* ReAlSi in I4mm, #107: WC unit-cell volume 81.21 Å³, number of formula units Z 2
* MgCdBe2S4 in Pc, #7: r2SCAN+rVV10 unit-cell volume 295.7 Å³, number of atoms in the cell 16, volume per atom 18.48 Å³
* CdZn2Sb3 in P21/c, #14: DFT (r2SCAN) unit-cell volume (Z = 4) 653.0 Å³
* CaLu2Te4 in C2/m, #12: r2SCAN+rVV10 unit-cell volume (Z = 2) 462.8 Å³
* SnC8Si in Cm, #8: PET-OMat-S (machine-learned potential) unit-cell volume 165.8 Å³, number of atoms in the cell 20
* La2Os2I in P63/mmc, #194: r2SCAN+rVV10 unit-cell volume 287.0 Å³, number of formula units Z 2
* Ge9Si in R3m, #160: SevenNet-0 (machine-learned potential) unit-cell volume (hexagonal axes, 30 atoms) 698.5 Å³
* PbCdSn2Te3Se in Pmmm, #47: PET-OMat-S (machine-learned potential) unit-cell volume 250.4 Å³, number of atoms in the cell 8, volume per atom 31.29 Å³